First-principles data

r2SCAN+rVV10 gives Sn3In2Ba3 (space group #63) a total spin moment of 0.00 μB per formula unit.
SCAN gives IrBaSrO4 (space group #107) (remark: doubtful) a magnetic moment of 0.74 μB per formula unit.
DFT (r2SCAN) predicts that Mn2GeO6 (space group #136) has a total spin moment of 0.00 μB/formula unit.
DFT (PBEsol) gives FeTi4S4 (space group #87) (remark: another spin order may be lower) a net moment per formula unit of 1.95 μB.
DFT (PBE) gives MnK3O4 (space group #31) a net moment per formula unit of 2.0 μB.
HSE06+D3 predicts that VN2Br2 (space group #71) has a total spin moment of 0.00 μB per formula unit.
r2SCAN+U gives FeZn2O3 (space group #36) a total spin moment of 0.00 μB per formula unit.
DFT (r2SCAN) predicts that TaNbO4 (space group P21) has a total magnetic moment of 0.00 μB per formula unit.
r2SCAN+rVV10 predicts that Bi3LaO6 (space group #13) has a net magnetic moment of 0.00 μB per formula unit.
PW91 predicts that VHfN2 (space group #123) (remark: another spin order may be lower) has a total spin moment per formula unit of 1.47 μB.
hybrid DFT (HSE06) gives TcWNa2O6 (space group #12) a total magnetic moment per formula unit of 0.00 μB.
DFT (r2SCAN) predicts that V2C (space group #164) has a net magnetic moment of 0.00 μB per formula unit.